PET-OMat-S (machine-learned potential) run on Sr2Pd6Sn [C2/m] finished: volume of the conventional unit cell (18 atoms) = 372.9 Å³
MACE-MPA-0 (machine-learned potential) run on MgZnSc4O8 [F-43m, #216] finished: volume of the conventional unit cell = 686.0 Å³, number of atoms in the cell = 56
r2SCAN+rVV10 run on K2MgGeTe4 [I-42m, #121] finished: volume of the conventional unit cell = 520.6 Å³, number of atoms in the cell = 16
OFR2 run on NaSmP2S6 [P2_1/c, #14] finished: volume of the conventional unit cell = 863.6 Å³, number of formula units Z = 4
PBEsol run on Rb2AcYS4 [P2/m, #10] finished: volume of the conventional unit cell (Z = 1) = 233.5 Å³, volume per atom = 29.18 Å³
r2SCAN run on KCd2InTe4 [I-42m, #121] finished: volume of the conventional unit cell (16 atoms) = 625.1 Å³, volume per atom = 39.07 Å³
r2SCAN run on SrCa2Ni3Si6 [C2/m, #12] finished: volume of the conventional unit cell = 430.3 Å³, number of atoms in the cell = 24, volume per atom = 17.93 Å³
PBEsol run on CaMg3As2N6 [P1, #1] finished: volume of the conventional unit cell = 152.6 Å³, number of atoms in the cell = 12
r2SCAN run on Na2SrSiO4 [P2_13, #198] finished: volume of the conventional unit cell = 452.8 Å³, number of atoms in the cell = 32
PBEsol+SOC run on HfPd [P4/nmm, #129] finished: volume of the conventional unit cell (4 atoms) = 70.75 Å³, volume per atom = 17.69 Å³
PBE+U run on Li4Fe2O5 [C2/c] finished: volume of the conventional unit cell = 614.7 Å³, number of formula units Z = 4
r2SCAN run on CaB2C14 [Cmmm] finished: volume of the conventional unit cell = 395.1 Å³, number of atoms in the cell = 34